Calculated properties

formula; symmetry; functional; remark; ΔEf [eV per atom]
Ta3W4N7; P-6m2; rSCAN; doubtful: it includes the strain energy of another functional's geometry; -0.69